Within r2SCAN+rVV10, Sr<sub>3</sub>Ti<sub>2</sub>O<sub>7</sub>(001)/WS<sub>2</sub>(0001) is found to have a work of separation of 0.436 J/m², a shortest distance across of 3.19 Å and an interface dipole of -0.536 eV. Bi(01-12)/PdS(001) was studied in r2SCAN+rVV10 (remark: this method failed a lab check: work of separation), where its work of separation equals 1.10 J/m². AlSb(110)/InAs(110) was studied in r2SCAN+rVV10, where its work of separation equals 1.52 J/m², its shortest distance across equals 2.45 Å and its interface dipole equals 0.0537 eV. Within r2SCAN+rVV10, SrCO<sub>3</sub>(101)/Lu<sub>2</sub>O<sub>3</sub>(100) is found to have a work of separation of 1.43 J/m², a shortest distance across of 2.22 Å and an interface dipole of -0.01 eV. F-43m GaSb(110) on R-3m TlBiS2(10-14) was studied in r2SCAN+rVV10, where its work of separation equals 0.542 J/m², its shortest distance across equals 2.37 Å and its interface dipole equals 0.801 eV. Within r2SCAN+rVV10, Cr(110) on tugarinovite-structured MoO<sub>2</sub>(−101) is found to have a work of separation of 3.10 J/m², a work of adhesion (at most twice the metal's surface energy) of 3.10 J/m², a contact angle of 91 degrees and a spacing of 1.27 Å. NaBr(100)/LiI(100) was studied in r2SCAN+rVV10, where its work of separation equals 0.424 J/m², its shortest distance across equals 2.83 Å and its interface dipole equals -0.638 eV. Within r2SCAN+rVV10, AgAlTe<sub>2</sub>(101)/HfSe<sub>3</sub>(001) is found to have a work of separation of 0.18 J/m², a shortest distance across of 2.86 Å and an interface dipole of 0.02 eV.